At the r2SCAN+U level, trirutile WCr2O6 shows a pressure coefficient of the highest-frequency mode of 3.9 cm-1/GPa, a Grüneisen parameter of the highest-frequency mode of 1.05, a minimum mode Grüneisen parameter γ_min (ω ≥ 50 cm-1) of -4.8 and an incompressibility of 233 GPa.

At the r2SCAN+U level, VCaF5 [C2/c] shows a pressure coefficient of the highest-frequency mode of 9.8 cm-1/GPa, a Grüneisen parameter of the highest-frequency mode of 1.31, a minimum mode Grüneisen parameter γ_min (ω ≥ 50 cm-1) of -5.5 and an incompressibility of 81 GPa.

According to r2SCAN, AgInSe2O8 [C2/m] has a pressure coefficient of the highest-frequency mode of 6.7 cm-1/GPa, a Grüneisen parameter of the highest-frequency mode of 0.20, a minimum mode Grüneisen parameter γ_min (ω ≥ 50 cm-1) of -2.2 and an incompressibility of 29 GPa.

At the r2SCAN level, NiAs-type CrSe shows a pressure coefficient of the highest-frequency mode of 4.0 cm-1/GPa, a Grüneisen parameter of the highest-frequency mode of 1.36, a minimum mode Grüneisen parameter γ_min (ω ≥ 50 cm-1) of 1.36 and an incompressibility of 84 GPa.

At the r2SCAN level, Mg3As2O8 [P21/c] shows a pressure coefficient of the highest-frequency mode of 7.1 cm-1/GPa, a Grüneisen parameter of the highest-frequency mode of 0.51, a minimum mode Grüneisen parameter γ_min (ω ≥ 50 cm-1) of -1.1 and an incompressibility of 67 GPa.

According to r2SCAN, Ag2Sr5O8 [I4/mmm] has a pressure coefficient of the highest-frequency mode of 5.6 cm-1/GPa, a Grüneisen parameter of the highest-frequency mode of 0.99, a minimum mode Grüneisen parameter γ_min (ω ≥ 50 cm-1) of 0.5 and an incompressibility of 99 GPa.

At the r2SCAN level, delafossite InCuO2 [R-3m] shows a pressure coefficient of the highest-frequency mode of 6.2 cm-1/GPa, a Grüneisen parameter of the highest-frequency mode of 1.23, a minimum mode Grüneisen parameter γ_min (ω ≥ 50 cm-1) of -0.1 and an incompressibility of 133 GPa.

At the r2SCAN level, Ta4NiP [P4/mcc] shows a pressure coefficient of the highest-frequency mode of 3.1 cm-1/GPa, a Grüneisen parameter of the highest-frequency mode of 1.90, a minimum mode Grüneisen parameter γ_min (ω ≥ 50 cm-1) of 1.2 and an incompressibility of 235 GPa.

At the r2SCAN level, Bi6Ca4O13 [Amm2] shows a pressure coefficient of the highest-frequency mode of 3.8 cm-1/GPa, a Grüneisen parameter of the highest-frequency mode of 0.36, a minimum mode Grüneisen parameter γ_min (ω ≥ 50 cm-1) of -0.5 and an incompressibility of 63 GPa.